Computed values

With r2SCAN+rVV10, we obtain for Bi2In4S9 (001) grown on KLaO2 (10-14) an interface separation energy of 0.734 J/m2, a shortest interfacial contact distance of 2.25 Å and an interface dipole of 1.93 eV.

With r2SCAN+rVV10, we obtain for Ag (100) grown on ScB2 (10-11) an interface separation energy of 2.24 J/m2, a shortest interfacial contact distance of 2.27 Å and a work function of Ag minus that of ScB2 of 0.498 eV.

Calculations on rhombohedral MoS2 (0001) grown on KHoS2 (0001) with r2SCAN+rVV10 yield an interface separation energy of 0.31 J/m2, a shortest interfacial contact distance of 3.23 Å and an interface dipole of 2.65 eV.

With r2SCAN+rVV10, we obtain for TbTe (100) grown on NbGe2 (0001) an interface separation energy of 1.85 J/m2, a shortest interfacial contact distance of 2.67 Å and a work function of TbTe minus that of NbGe2 of -0.79 eV.

Calculations on LaZn5 (11-21) grown on Ni3Si (100) with r2SCAN+rVV10 yield an interface separation energy of 3.86 J/m2, a shortest interfacial contact distance of 2.32 Å and a work function of LaZn5 minus that of Ni3Si of -1.08 eV.

Calculations on TiSi2 (010) (Fddd) grown on BaSnO3 (100) with r2SCAN+rVV10 (remark: this method failed a lab check: work of separation) yield an interface separation energy of 2.31 J/m2.

With r2SCAN+rVV10, we obtain for Ca3SiO (100) grown on RuSi (110) an interface separation energy of 2.16 J/m2, a shortest interfacial contact distance of 2.46 Å and an interface dipole of -3.07 eV.

With r2SCAN+rVV10, we obtain for V3B2 (100) grown on MgSiAs2 (101) (remark: this method failed a lab check: work of separation) an interface separation energy of 3.07 J/m2.

With r2SCAN+rVV10, we obtain for the Pt3Sn (111)/TiO2-ended cubic perovskite-structured SrTiO3 (001) interface (remark: this method failed a lab check: a work of adhesion's change between two substrates) a work of interfacial separation per unit area of 1.10 J/m2, a W_adh (upper limit 2 × metal surface energy) of 1.10 J/m2 and an equilibrium wetting angle θeq of 111 deg.

Calculations on P-4m2 Ga2AsP(112) [zincblende (110)] on P-4m2 InGaP2(100) [zincblende (110)], fit 4 with r2SCAN+rVV10 yield an interface separation work (W_sep) of 1.88 J/m2, a shortest interfacial contact distance of 2.35 Å and an interface dipole of -0.13 eV.

With r2SCAN+rVV10, we obtain for Fe3Al (100) grown on PbZrO3 (001) (remark: this method failed a lab check: work of separation) an interface separation energy of 2.52 J/m2.

Calculations on P4/mmm TaRu(101) on Pm-3m RuAl(100) with r2SCAN+rVV10 yield an interface separation energy of 5.81 J/m2, a shortest interfacial contact distance of 2.44 Å and a work function of TaRu minus that of RuAl of 0.34 eV.

Calculations on Gd2O3 (110) grown on PbS (100) with r2SCAN+rVV10 yield an interface separation energy of 0.80 J/m2, a shortest interfacial contact distance of 2.31 Å and an interface dipole of -1.33 eV.

Calculations on V2AlC (0001) grown on GaAs (111)B with r2SCAN+rVV10 (remark: this method failed a lab check: work of separation) yield an interface separation energy of 3.50 J/m2.

With r2SCAN+rVV10, we obtain for the Ru (0001)/Ta-ended TaN (10−12) (tungsten carbide type) interface a work of interfacial separation per unit area of 4.89 J/m2, a W_adh (upper limit 2 × metal surface energy) of 4.89 J/m2, an equilibrium wetting angle θeq of 59.4 deg and an equilibrium interface separation deq of 1.76 Å.

Calculations on Na (110) grown on Ho (10-10), coincidence cell 3 with r2SCAN+rVV10 yield an interface separation energy of 0.934 J/m2, a shortest interfacial contact distance of 3.43 Å and a work function of Na minus that of Ho of -0.567 eV.